Calculated properties

With r2SCAN meta-GGA, we obtain for monoclinic YAgGa (space group C2/m) a cell volume (Z = 4) of 252.1 Å³ and a volume per atom of 21.01 Å³.

Calculations on GdTiGe (space group P4/nmm) with r2SCAN meta-GGA yield a unit cell volume (6 atoms) of 128.8 Å³.

Calculations on orthorhombic SnP$_{2}$N$_{4}$ (space group Cmm2) with r2SCAN meta-GGA yield a unit-cell volume (84 atoms) of 1147 Å³ and a volume per atom of 13.66 Å³.

With r2SCAN meta-GGA, we obtain for zircon-type YAsO$_{4}$ (space group I4$_{1}$/amd) a conventional cell volume of 314.4 Å³ and a number of atoms in the cell of 24.

Calculations on hexagonal Ti$_{2}$TaPbC$_{2}$ (space group P6$_{3}$/mmc) with r2SCAN meta-GGA yield a unit cell volume (12 atoms) of 167.9 Å³.

With DFT (PBEsol), we obtain for monoclinic In$_{5}$GaAl$_{2}$N$_{4}$Sb$_{4}$ (space group Pm) a unit cell volume of 351.5 Å³, a number of atoms in the cell of 16 and a volume per atom of 21.97 Å³.

With EAM (force field), we obtain for PtCu2 (space group P-3m1) a cell volume V of 37.33 Å³ and a number of atoms in the cell of 3.

With HSE06 hybrid DFT, we obtain for monoclinic K$_{2}$Si$_{2}$O$_{5}$ (space group Cc) a cell volume (108 atoms) of 1693 Å³.

With r2SCAN+D3(BJ), we obtain for tetragonal ZrTi$_{2}$Nb$_{2}$N$_{5}$ (space group I4mm) a volume of the unit cell of 209.3 Å³ and a number of atoms in the cell of 20.

With PET-OMat-S (machine-learned potential), we obtain for Sr3MnSnO7 (space group I4mm) (remark: not the ground state) a unit cell volume of 331.9 Å³ and a number of atoms in the cell of 24.

Calculations on NbMoN2 (space group P-6m2) with SevenNet-l3i5 (machine-learned potential) yield a unit cell volume (Z = 1) of 42.27 Å³.

With HSE06 hybrid DFT, we obtain for hexagonal MgCoMn$_{3}$O$_{8}$ (space group P6$_{3}$mc) (remark: not the ground state) a cell volume V (26 atoms) of 263.7 Å³.

With r2SCAN meta-GGA, we obtain for hexagonal Y$_{2}$ZrBi$_{2}$Se (space group P6$_{3}$/mmc) a cell volume of 329.6 Å³ and a number of formula units Z of 2.

Calculations on cubic SBr$_{4}$ (space group P2$_{1}$3) with r2SCAN+rVV10 yield a conventional cell volume of 652.8 Å³, a number of formula units Z of 4 and a volume per atom of 32.64 Å³.

Calculations on NiRu2Cu5 (space group Pmmm) with DFT (PBEsol) yield a unit cell volume of 95.19 Å³ and a number of formula units Z of 1.

With DFT (PBEsol), we obtain for rhombohedral BaPdInGa (space group R3m) a unit cell volume (hexagonal axes) of 312.4 Å³ and a number of atoms in the cell of 12.

Calculations on Hf3NbB8 (space group P6/mmm) with DFT (PBEsol) yield a cell volume V of 114.7 Å³ and a number of atoms in the cell of 12.

Calculations on tetragonal In$_{3}$P$_{2}$Sb (space group I-4m2) with DFT-LDA yield a unit-cell volume (Z = 2) of 331.8 Å³.

Calculations on trigonal KLuMo$_{2}$O$_{8}$ (space group P-3m1) with r2SCAN meta-GGA yield a unit-cell volume (Z = 1) of 219.8 Å³ and a volume per atom of 18.32 Å³.

With r2SCAN meta-GGA, we obtain for Ag2CdGeTe4 (space group I-42m) a unit cell volume (Z = 2) of 516.2 Å³ and a volume per atom of 32.26 Å³.

With vdW-DF3-opt1, we obtain for NiAs-type TiSe a cell volume V of 66.98 Å³ and a number of atoms in the cell of 4.

Calculations on tetragonal SrMoFeP$_{2}$ (space group I-4m2) with HSE06 hybrid DFT yield a unit-cell volume (10 atoms) of 187.6 Å³.

Calculations on monoclinic NbSb$_{2}$ (space group C2/m) with r2SCAN meta-GGA yield a cell volume V (Z = 4) of 274.9 Å³ and a volume per atom of 22.91 Å³.

With HSE06 hybrid DFT, we obtain for monoclinic Ba$_{16}$W$_{7}$ReO$_{39}$N (space group Cm) a cell volume of 1970 Å³ and a number of formula units Z of 2.